Calculated properties

compound  symmetry  functional  m_e* in the ab plane [m0]  m_e* along c [m0]
Cs2MnSn3O8  R3m  r2SCAN+U  0.34  0.56